Calculated properties

GGA-PBEsol run on rhombohedral SnIn3Ag8 in #160 finished: unit-cell volume (hexagonal axes, Z = 3) = 700.6 Å³, volume per atom = 19.46 Å³
DFT-LDA run on cubic SnAu3 in #225 finished: unit cell volume = 294.2 Å³, number of atoms in the cell = 16
GGA-PBEsol run on β-K2SO4-type Ba2SiO4 finished: unit cell volume (Z = 4) = 437.9 Å³
GGA-PBEsol run on In2GaN3 in I4/mmm finished: conventional cell volume = 139.9 Å³, number of atoms in the cell = 12
GGA-PBEsol run on tetragonal Sr6CN2S in #123 finished: volume of the conventional unit cell = 243.6 Å³, number of atoms in the cell = 10
r²SCAN+U+rVV10 run on tetragonal V2NbTiO9F in #85 finished: volume of the conventional unit cell = 346.6 Å³, number of formula units Z = 2, volume per atom = 12.38 Å³
r²SCAN run on Cu2Al2S2TeSe in P1 finished: conventional cell volume = 169.5 Å³, number of formula units Z = 1
PET-MAD-S 1.6 (machine-learned potential) run on orthorhombic MoW3O12 in #25 finished: unit cell volume = 223.6 Å³, number of formula units Z = 1, volume per atom = 13.97 Å³
r²SCAN run on L12 Rh3Ti finished: unit-cell volume (4 atoms) = 55.76 Å³, volume per atom = 13.94 Å³
r²SCAN run on NaLa2TaO6 in P21/c finished: unit cell volume (Z = 2) = 277.3 Å³, volume per atom = 13.86 Å³
r²SCAN run on monoclinic CuY2NaS4 in #12 finished: unit cell volume (32 atoms) = 709.1 Å³
r²SCAN+rVV10 run on trigonal Nb2GaAgS5 in #156 finished: unit cell volume = 344.9 Å³, number of atoms in the cell = 18
HSE run on orthorhombic In2Au2B in #71 finished: cell volume V (10 atoms) = 193.5 Å³
GGA-PBEsol run on NaRhO2 in Fd-3m finished: unit cell volume = 683.6 Å³, number of formula units Z = 16, volume per atom = 10.68 Å³
r²SCAN run on trigonal Al12Pd7 in #156 finished: conventional cell volume = 312.4 Å³, number of formula units Z = 1
GGA-PBE run on tetragonal PtTi3N in #140 finished: unit cell volume = 275.8 Å³, number of formula units Z = 4
PET-MAD-S 1.6 (machine-learned potential) run on tetragonal Al2AsSb in #115 finished: unit cell volume (4 atoms) = 104.5 Å³, volume per atom = 26.13 Å³
r²SCAN run on cadmoselite (CdSe) finished: unit-cell volume (Z = 2) = 115.7 Å³
r²SCAN run on cubic MnK2I6 in #225 finished: unit cell volume = 1416 Å³, number of atoms in the cell = 36
r²SCAN+rVV10 run on orthorhombic Ca5Si2Te2 in #64 finished: unit cell volume (Z = 4) = 990.4 Å³, volume per atom = 27.51 Å³
r²SCAN run on cubic ZnO2 in #205 finished: conventional cell volume = 116.4 Å³, number of atoms in the cell = 12, volume per atom = 9.697 Å³
RPBE run on hexagonal Al3Ir in #194 finished: cell volume = 126.4 Å³, number of formula units Z = 2, volume per atom = 15.81 Å³
r²SCAN run on monoclinic VTi3Zr4As4 in #12 finished: volume of the unit cell = 418.2 Å³, number of atoms in the cell = 24
GGA-PBE run on tetragonal InNi2Zr2Sb in #122 finished: volume of the unit cell (Z = 4) = 464.9 Å³